DFT results

1. WNbC (R3m), on the lattice of WMoC: PBEsol DOS near EF (about ±0.2 eV) 0.572 states/eV per atom, average Fermi velocity 5.507 10⁵ m/s, direction-averaged Drude plasma frequency 6.444 eV, free-carrier plasma energy in the ab plane 6.549 eV, c-axis Drude plasma frequency 6.229 eV, ρ0λ averaged over transport directions 7.190 10⁻¹⁶ Ω m²